First-principles data

La4AsP2S in Imma, No. 74 was studied in r2SCAN+rVV10, where its volume per atom equals 27.5 A^3/atom.